Computed values

La3Ni2Cu9 (space group Immm); r2SCAN; plasma frequency 3.38 eV; r.m.s. Fermi speed 4.20 ×10⁵ m/s; resistivity–mean free path product (ρλ) 19.6 ×10⁻¹⁶ Ω m²; minimum unscreened plasma frequency 2.51 eV; max. plasma freq. 4.38 eV; ρλ product along the best axis 12.7 ×10⁻¹⁶ Ω m²
6H-SiC (space group P63mc); r2SCAN; conduction-band effective mass 0.50 m0 [measured: electron mass 0.61 m_e (6H)]
C13H13N3O3 (space group P21); r²SCAN+rVV10; heat of formation -0.21 eV/atom
SnCaAs (space group P4/nmm); r²SCAN+rVV10; R at λ = 450 nm 37 %; R at λ = 550 nm 42 %; R at λ = 633 nm 45 %; R at λ = 650 nm 44 %
CuMoZrHf (space group F4̄3m); r2SCAN; compression modulus 149 GPa
AlNi₈As₂ (space group Immm); r2SCAN; R at λ = 450 nm 46 %; R at λ = 550 nm 57 %; R at λ = 633 nm 60 %; R at λ = 650 nm 61 %
YNiIr2B (space group P4/mmm); r2SCAN; R at λ = 450 nm 51 %; R at λ = 550 nm 54 %; R at λ = 633 nm 54 %; R at λ = 650 nm 54 %
Ba6AgSe2I3 (space group C2/m); r²SCAN+rVV10; heat of formation -1.63 eV/atom
C₂H₉N₉O (space group P1̄); r²SCAN+rVV10; calculated energy band gap 4.46 eV
AuLa₄TeSe₂ (space group P2/m); r²SCAN+rVV10; μ_0M 0.014 T; Fermi-level spin polarization -6 %
skutterudite Rh₂Ge₃Se₃, F dopant on a Se site (F_Se), 18f site at (0.02, 0.19, 0.33), most favorable growth conditions for the defect; r²SCAN with HSE06 band edges; ΔH_f (E_F = E_VBM + E_g/2) 1.80 eV
L12 Rh₃Ta (space group Pm3̄m), +2.4% [001] uniaxial strain, lateral dimensions fixed; PET-OMAD-S (machine-learned potential) (remark: without LO-TO splitting); highest optical phonon frequency at Γ 215 1/cm
CrK₂Si₃O₉ (space group P1); PBE+U; maximum spin magnetic moment on a single atom 2.120 μ_B
P4Se5 (space group Pna21), (101) surface; r²SCAN+D4; surface energy 0.18 J m⁻²
amorphous Al₀.₆₅Hf₀.₃₅O₁.₆₇₅; r²SCAN+rVV10 (remark: a learned potential made the glass); mean Born effective charge of aluminum 2.91 e; mean Born effective charge of hafnium 4.69 e; mean Born effective charge of oxygen -2.10 e
Au₆Mn (space group P4/mmm); r2SCAN; density of states at the Fermi level with spin-orbit coupling 0.33 per eV per atom
olivine lithium manganese arsenate; r²SCAN+U; cell volume per atom 11.6 Å³/atom
In₄Ag₅Ba₂ (space group Fmmm); r2SCAN; hyperbolic bandwidth 0.00 eV; mean imaginary dielectric constant ε₂ due to interband transitions at wavelengths of 800 to 2500 nm 39
AlGaPd₆ (space group Cmmm); r2SCAN; average partial charge on palladium by Bader partitioning -0.44 e; average partial charge on gallium by Bader partitioning 0.72 e; average partial charge on aluminum by Bader partitioning 1.92 e
C₁₄H₃₀Cl₂N₄O₈ (space group P1), under 4 GPa; r²SCAN-L; calculated energy band gap 4.71 eV
Zn₄La₃Ge₂ (space group C2/m); r2SCAN; lanthanum 5d density of states at the Fermi energy per eV per lanthanum atom 0.78; lanthanum 4f density of states at the Fermi energy per eV per lanthanum atom 0.062; zinc 3d density of states at the Fermi energy per eV per zinc atom 0.007; germanium 4s density of states at the Fermi energy per eV per germanium atom 0.008; germanium 4p density of states at the Fermi energy per eV per germanium atom 0.12
Sr2BN2Br (space group R-3m); HSE06; calculated minimum direct band gap 4.02 eV; calculated E_g^SOC 3.54 eV
B₄PAsSb₂ (space group Amm2), (010)-plane biaxial strain: -1.5%; HSE06; calculated energy band gap 1.11 eV
Cr₉Fe₃SrO₁₉ (space group P6₃/mmc); r2SCAN; Weiss temperature θ_W -549 K